Computed values

Calculations on Tl4Ge8S3 (R-3m) with r2SCAN+rVV10 yield a conventional cell volume (hexagonal axes, Z = 3) of 1161 Å³.
With DFT-r2SCAN, we obtain for KSbS2 (C2/c, No. 15) a cell volume V (Z = 4) of 479.2 Å³.
Calculations on Fe4N (Pm-3m) with PET-OMat-S (machine-learned potential) yield a cell volume V of 54.10 Å³, a number of formula units Z of 1 and a volume per atom of 10.82 Å³.
Calculations on TiLi8O6 (P63cm, No. 185) with rigid-ion Morse (force field) yield a cell volume of 293.1 Å³ and a number of atoms in the cell of 30.
Calculations on CsLa3SnTe3 (P21/m) with r2SCAN+rVV10 yield a volume of the conventional unit cell (Z = 2) of 621.9 Å³.
With DFT-PBEsol, we obtain for ordered Mg0.2Cd0.8O (Cm, No. 8) a conventional cell volume of 303.1 Å³ and a number of atoms in the cell of 20.
With DFT-PBEsol, we obtain for cubic PbKCl3 a conventional cell volume (Z = 1) of 174.8 Å³.
With PET-MAD-S 1.6 (machine-learned potential), we obtain for SnCu3 (Pmmn, No. 59) a unit cell volume (8 atoms) of 112.2 Å³.
With r2SCAN+rVV10, we obtain for BAsO3 (P-3, No. 147) a cell volume (10 atoms) of 139.2 Å³.
With PBE+D3(BJ), we obtain for ScSbSTe2 (R3m, No. 160) a unit cell volume (hexagonal axes, Z = 3) of 394.9 Å³.
Calculations on AgBa2SbO6 (Fm-3m, No. 225) with DFT-r2SCAN yield a unit cell volume of 570.4 Å³ and a number of formula units Z of 4.
With DFT-r2SCAN, we obtain for CrMoW6 (P4/mmm, No. 123) a conventional cell volume (8 atoms) of 123.0 Å³ and a volume per atom of 15.38 Å³.